{"compound": "grattarolaite (Fe3O3(PO4))", "space_group": "R3m", "method": "r2SCAN", "unit cell volume (hexagonal axes) [Å³]": 380.2, "number of formula units Z": 3, "volume per atom [Å³]": 11.52}
{"compound": "BaZnBiF", "space_group": "P4/nmm", "method": "PET-MAD-S 1.6 (machine-learned potential)", "unit cell volume [Å³]": 201.3, "number of formula units Z": 2, "volume per atom [Å³]": 25.17}
{"compound": "tetragonal CaAg5Mg", "space_group": "I-4m2", "method": "LDA", "volume of the unit cell [Å³]": 257.5, "number of formula units Z": 2}
{"compound": "orthorhombic NbWO5", "space_group": "Amm2", "method": "r2SCAN", "cell volume (14 atoms) [Å³]": 188.6}
{"compound": "trigonal AlAsO4 (aluminum arsenate)", "space_group": "P3121", "method": "r2SCAN+D4", "volume of the unit cell [Å³]": 241.5, "number of formula units Z": 3, "volume per atom [Å³]": 13.41}
{"compound": "TiNbCu2Al4", "space_group": "P-4m2", "method": "revPBE", "volume of the conventional unit cell (Z = 1) [Å³]": 124.0, "volume per atom [Å³]": 15.50}
{"compound": "U2FeOs", "space_group": "P213", "method": "r2SCAN", "conventional cell volume (Z = 4) [Å³]": 276.6}
{"compound": "spinel CdGa2O4", "space_group": "Fd-3m", "method": "GFN1-xTB (tight binding)", "cell volume (56 atoms) [Å³]": 688.4, "volume per atom [Å³]": 12.29}
{"compound": "orthorhombic B4PAs2Sb", "space_group": "Pmm2", "method": "PET-OMAD-S (machine-learned potential)", "unit-cell volume [Å³]": 112.0, "number of formula units Z": 1, "volume per atom [Å³]": 14.00}
{"compound": "orthorhombic MgMnFe", "space_group": "Amm2", "method": "r2SCAN", "unit cell volume (24 atoms) [Å³]": 369.4}
{"compound": "tetragonal Er2MnGa10", "space_group": "I4/mmm", "method": "PBE", "cell volume V [Å³]": 498.2, "number of atoms in the cell": 26}
{"compound": "trigonal Nb4Mn6SiGe", "space_group": "P-3m1", "method": "PET-OMat-S (machine-learned potential)", "volume of the unit cell [Å³]": 163.3, "number of formula units Z": 1, "volume per atom [Å³]": 13.61}
{"compound": "MnP-type NiSi", "space_group": "Pnma", "method": "PET-OMat-S (machine-learned potential)", "remark": "doubtful: it relaxed to a cell whose proportions differ from the given one's by over 8%", "unit-cell volume [Å³]": 96.94, "number of atoms in the cell": 8}
{"compound": "MnRh", "space_group": "Pm-3m", "method": "PET-OMat-S (machine-learned potential)", "unit cell volume [Å³]": 27.80, "number of formula units Z": 1}
{"compound": "orthorhombic Ag3AsS4 (silver thioarsenate)", "space_group": "Pmn21", "method": "PBEsol", "unit-cell volume (Z = 2) [Å³]": 347.7}
{"compound": "orthorhombic ZrTa3Si4", "space_group": "Pmm2", "method": "MACE-MPA-0 (machine-learned potential)", "unit cell volume (Z = 1) [Å³]": 130.3}